[r2SCAN+rVV10] a-Ge50S39Si11 (remark: a learned potential made the glass): density = 3.57 g cm⁻³
[r2SCAN meta-GGA] orthorhombic HgNi2Dy2 in Cmmm: density = 10.86 g cm⁻³, formation energy ΔE_cp relative to the most competing phases = -24 meV per atom, Fermi-level density of states = 0.62 per eV per atom
[r2SCAN meta-GGA] rhombohedral Au3Li2NaC6 in R32: density = 5.487 g cm⁻³, mean nearest-neighbour distance = 1.710 Å, lattice parameter along the a axis = 6.872 Å, length of lattice vector c = 15.54 Å, average distance between Li and its 6 nearest neighbours = 2.282 Å, average distance between Na and its 6 nearest neighbours = 2.587 Å
[r2SCAN meta-GGA] triclinic Ti7MoO40S8 in P1: density = 2.97 g cm⁻³, formation energy ΔE_cp relative to the most competing phases = 8 meV per atom, cohesive energy of the solid = 5.28 eV per atom
[r2SCAN+rVV10] amorphous As38Te62: density = 5.448 g cm⁻³, E-modulus = 19.862 GPa, mean coordination number = 2.503, bond length (mean) = 2.685 Å, E_form = 0.121 eV per atom
[r2SCAN meta-GGA] cubic Pt2Pu in Fd-3m: density = 18.4 g cm⁻³
[r2SCAN+rVV10] trigonal Bi2PdMg in P3m1: density = 8.98 g cm⁻³, formation energy ΔE_cp relative to the most competing phases = 48 meV per atom, cohesive energy of the solid = 3.16 eV per atom, Fermi-level density of states = 0.35 per eV per atom
[r2SCAN meta-GGA] trigonal InGaAsN in P3m1: density = 5.962 g cm⁻³, mean nearest-neighbour distance = 2.236 Å, lattice parameter along the a axis = 3.734 Å, length of lattice vector c = 18.92 Å, mean N-site bond distance (CN = 4) = 2.188 Å
[r2SCAN meta-GGA] cubic PbHf3 in Pm-3m: density = 14.00 g cm⁻³, mean nearest-neighbour distance = 3.146 Å, lattice parameter along the a axis = 4.449 Å, mean Hf-site bond distance (CN = 12) = 3.146 Å
[r2SCAN meta-GGA] orthorhombic Zn2Pd in Cmm2: density = 9.39 g cm⁻³, formation energy ΔE_cp relative to the most competing phases = 4 meV per atom, cohesive energy of the solid = 2.79 eV per atom, Fermi-level density of states = 0.17 per eV per atom
[r2SCAN meta-GGA] tetragonal SnSrLi2Se4 in I-42m: density = 4.32 g cm⁻³, formation energy ΔE_cp relative to the most competing phases = -8 meV per atom, cohesive energy of the solid = 3.61 eV per atom
[r2SCAN+rVV10] tetragonal GeB2Se5 in P-4m2: density = 4.65 g cm⁻³, formation energy ΔE_cp relative to the most competing phases = 189 meV per atom, cohesive energy of the solid = 3.82 eV per atom
[r2SCAN+rVV10] RbIn in R-3m: density = 3.18 g cm⁻³, formation energy ΔE_cp relative to the most competing phases = 59 meV per atom, cohesive energy of the solid = 1.90 eV per atom, Fermi-level density of states = 0.53 per eV per atom
[r2SCAN+rVV10] amorphous Zr36La26Si26Al12 oxide (remark: a learned potential made the glass): density = 4.76 g cm⁻³
[r2SCAN meta-GGA] orthorhombic PdCoSr2As4 in Amm2: density = 6.29 g cm⁻³
[r2SCAN meta-GGA] cubic tungsten in Fd-3m, +0.75% biaxial strain parallel to (001): density = 18.33 g cm⁻³, mean nearest-neighbour distance = 2.739 Å, minimum first-shell coordination distance d_min of W = 2.596 Å, maximum distance from W to its first-shell neighbors = 3.190 Å, lattice strain perpendicular to the (001) planes = -1.235 %; vs experiment: unstrained W (Im-3m): density = 19.4 g/cm³ (wire)